Mn7SbO8(AsO4) (Imma) | r2SCAN+U | total spin moment per formula unit 5.00 μB
Mn$_{4}$W$_{2}$TaB$_{4}$ (#139) | DFT (PBEsol) (remark: the magnetic order is undecided) | total spin moment per formula unit 0.00 μB
UCs$_{2}$Cl$_{5}$F (#8) | r2SCAN+U | total spin moment per formula unit 2.00 μB
YV3O6 (C2/m) | r2SCANh | total spin moment per formula unit 0.00 μB